Crystal; Case; Theory; Remark; Result
amorphous SiO2; O vacancy, mean over sites; hybrid DFT (HSE06); "this method missed its lab check; a learned potential made the glass; HSE06 spreads holes too much in silica; only 5 of 12 sites gave a value"; "vertical level above valence band (charge -1 to -2) 8.86 eV; vertical level below conduction band (charge -1 to -2) -1.37 eV"
amorphous InGaZnO4; Pb at the In position (Pb_In), mean of the individual site values; hybrid DFT (HSE06); "this method missed its lab check; a learned potential made the glass; often inside a band"; "vertical level above valence band (charge 0 to -1) 2.79 eV; vertical level below conduction band (charge 0 to -1) -0.10 eV"